Simulation summary

revPBE+D3(BJ) gives Al3As3Ga2InP3 (Cm, #8) a cell volume V (24 atoms) of 526.9 Å³ and a volume per atom of 21.95 Å³.

PBEsol predicts that Ca2SnTe3 (C2/m, #12) has a conventional cell volume of 377.2 Å³, a number of atoms in the cell of 12 and a volume per atom of 31.44 Å³.

SG4 predicts that As5Ga3In2 (Imm2, #44) has a unit-cell volume of 493.5 Å³ and a number of formula units Z of 2.

MACE-MPA-0 (machine-learned potential) gives Rb3MoO3F3 (R3) a unit cell volume (hexagonal axes) of 615.4 Å³ and a number of atoms in the cell of 30.

PET-OMat-S (machine-learned potential) gives C (Fd-3m, #227) a unit-cell volume (8 atoms) of 45.64 Å³.

r2SCAN predicts that Ni2Pd3 (C2/m, #12) has a unit cell volume of 134.5 Å³ and a number of atoms in the cell of 10.

PBEsol predicts that AlGa3HgSb4Te (Pm, #6) has a unit-cell volume of 597.3 Å³ and a number of formula units Z of 2.

PBEsol gives Pb2S3SeZn2 (P3m1, #156) a volume of the unit cell of 209.3 Å³, a number of formula units Z of 1 and a volume per atom of 26.17 Å³.

r2SCAN predicts that Ni2Pt7 (I4/mmm, #139) has a unit-cell volume (18 atoms) of 258.5 Å³.

LDA predicts that TaNb3Ru2 (Amm2) has a cell volume V of 191.1 Å³ and a number of formula units Z of 2.

r2SCANh gives NiSi3Y (Cmmm, #65) a cell volume V of 322.8 Å³ and a number of atoms in the cell of 20.

r2SCAN+rVV10 gives Bi2La6Ni (P-62m, #189) a conventional cell volume (Z = 1) of 285.7 Å³ and a volume per atom of 31.74 Å³.

r2SCAN predicts that Ca3RhSn3 (C2/m) has a cell volume V of 749.6 Å³ and a number of formula units Z of 4.

PBE gives CHfN4Zr4 (R3m, #160) a unit cell volume (hexagonal axes, Z = 3) of 367.3 Å³.

r2SCAN gives FeGe3Mn2 (Cmmm, #65) a cell volume (12 atoms) of 178.3 Å³ and a volume per atom of 14.86 Å³.

r2SCAN gives CoGe3 (Cmce, #64) a conventional cell volume (Z = 8) of 496.0 Å³.